F8Hg2Ra in I422 by DFT-r2SCAN => formation energy per atom -2.0 eV/atom